Simulation summary

Q: What does r2SCAN meta-GGA give for K2SbF5 (Cmcm)?
A: The cell volume is 541.1 Å³ and the number of formula units Z is 4.

Task: estimate the r2SCAN+U result for Ti3O5 (Cc).
Answer: cell volume 349.8 Å³ and number of atoms in the cell 32

Task: estimate the r2SCAN+rVV10 result for AsO2 (Pnma).
Answer: cell volume (24 atoms) 321.4 Å³

Task: estimate the r2SCAN meta-GGA result for ScIrSi (P-62m).
Answer: cell volume (9 atoms) 140.9 Å³

Q: What does SCAN give for calcite-type MnCO3 (remark: not the ground state)?
A: The cell volume (hexagonal axes) is 304.1 Å³, the number of atoms in the cell is 30 and the volume per atom is 10.14 Å³.

Q: What does r2SCAN+rVV10 give for Mg3O2Se (P4/mmm)?
A: The cell volume is 1050 Å³, the number of formula units Z is 13 and the volume per atom is 13.46 Å³.

Q: What does SevenNet-0 (machine-learned potential) give for Co3ZnF8 (P2/m)?
A: The cell volume is 146.4 Å³, the number of formula units Z is 1 and the volume per atom is 12.20 Å³.

Q: What does PET-OMAD-S (machine-learned potential) give for YInN2 (Cmmm)?
A: The cell volume (Z = 8) is 430.5 Å³.

Task: estimate the r2SCAN meta-GGA result for CaF2-type CrO2.
Answer: cell volume (12 atoms) 102.0 Å³

Q: What does r2SCAN+D3(BJ)-ATM give for BaPd2Sn2 (P4/nmm)?
A: The cell volume is 241.8 Å³ and the number of formula units Z is 2.

Q: What does PET-MAD-S 1.6 (machine-learned potential) give for ThCr2Si2-type SrPd2Sb2?
A: The cell volume (Z = 2) is 237.3 Å³ and the volume per atom is 23.73 Å³.

Task: estimate the DFT-LDA result for Ga2In2As3Sb (P3m1).
Answer: cell volume 212.6 Å³, number of formula units Z 1 and volume per atom 26.58 Å³

Task: estimate the HSE06 hybrid DFT result for Cu4Sn3Bi (Pmm2).
Answer: cell volume (8 atoms) 157.4 Å³

Q: What does r2SCAN meta-GGA give for YScSe3 (R3c)?
A: The cell volume (hexagonal axes) is 792.3 Å³, the number of atoms in the cell is 30 and the volume per atom is 26.41 Å³.

Q: What does r2SCAN meta-GGA give for BaSn(PO4)2 (P-3)?
A: The cell volume (Z = 1) is 164.2 Å³.

Q: What does DFT (PBE) give for Pr2Fe12P7 (P-6)?
A: The cell volume is 262.1 Å³ and the number of formula units Z is 1.